Simulation summary

Within rVV10, Si2SeCTe5 (P3m1) is found to have a unit-cell volume of 235.6 Å³ and a number of atoms in the cell of 9.
KSbO3-type La₃Ir₃O₁₁ was studied in DFT (r2SCAN), where its cell volume V equals 858.2 Å³, its number of atoms in the cell equals 68 and its volume per atom equals 12.62 Å³.
Within DFT (r2SCAN), W₂Os₂Pt (Cmcm) is found to have a conventional cell volume (20 atoms) of 298.4 Å³.
Mo₂RhB₂ (Immm) was studied in DFT (r2SCAN), where its unit cell volume (10 atoms) equals 111.1 Å³.
Within DFT (r2SCAN), TiWPb (P4/nmm) is found to have a unit cell volume of 125.2 Å³ and a number of atoms in the cell of 6.
Within DFT (r2SCAN), W₈Mo (I4/mmm) is found to have a cell volume of 285.8 Å³ and a number of atoms in the cell of 18.
Ba₃SrBi₂O₉ (P3̄m1) was studied in DFT (r2SCAN), where its unit cell volume equals 250.3 Å³, its number of atoms in the cell equals 15 and its volume per atom equals 16.69 Å³.
Within WC, K₂MgZnF₆ (Fm3̄m) is found to have a conventional cell volume of 526.6 Å³, a number of atoms in the cell of 40 and a volume per atom of 13.16 Å³.
Within MACE-MPA-0+D3(BJ) (machine-learned potential), Zn₂SSe (R3m) is found to have a cell volume (hexagonal axes) of 253.5 Å³ and a number of formula units Z of 3.
IrTe₂ (P3̄m1) was studied in r2SCAN+rVV10, where its unit cell volume equals 73.05 Å³ and its number of atoms in the cell equals 3.
NaCl-type SrS was studied in PET-OMat-S+D3(BJ) (machine-learned potential), where its volume of the unit cell (Z = 4) equals 215.0 Å³.
Nb₃Cu₂ (I4/mmm) was studied in mBEEF, where its unit-cell volume equals 153.4 Å³ and its number of atoms in the cell equals 10.
Sr₄P₂ClBr (P2/m) was studied in DFT (PBEsol), where its volume of the conventional unit cell equals 238.8 Å³ and its number of atoms in the cell equals 8.
Within hybrid DFT (HSE06), In2Ga2PSb3 (P3m1) is found to have a unit cell volume of 237.7 Å³, a number of formula units Z of 1 and a volume per atom of 29.72 Å³.
Within DFT (LDA), wolframite-type NiWO₄ is found to have a unit cell volume (Z = 2) of 119.5 Å³.
Zn₂SnSiO₆ (R3) was studied in rigid-ion Morse (force field), where its volume of the unit cell (hexagonal axes) equals 303.8 Å³ and its number of atoms in the cell equals 30.
Within DFT (PBE), K₄TiSe₄ (I4̄) is found to have a volume of the conventional unit cell of 742.3 Å³ and a number of atoms in the cell of 18.
CsRb₃I₈ (Cm) was studied in PET-OMAD-S (machine-learned potential), where its unit cell volume equals 1213 Å³ and its number of formula units Z equals 2.
Within PBEsol0, Li₃As (Fm3̄m) is found to have a volume of the unit cell (Z = 4) of 221.0 Å³.
Ta2NbWCo2 (Fmm2) was studied in DFT (r2SCAN), where its conventional cell volume (Z = 4) equals 359.0 Å³.
ZnGeO₂ (Cmc2₁) was studied in MACE-MPA-0 (machine-learned potential), where its cell volume (Z = 4) equals 204.3 Å³.
MoNiP (P6̄2m) was studied in DFT (PBEsol), where its unit cell volume (Z = 3) equals 107.8 Å³.
Within DFT (r2SCAN), V₂AuGe (C2/c) is found to have a volume of the conventional unit cell of 512.3 Å³ and a number of atoms in the cell of 32.
CuPt-ordered InGaSb2 (R3m) was studied in MACE-MPA-0 (machine-learned potential), where its cell volume (hexagonal axes) equals 395.6 Å³ and its number of formula units Z equals 3.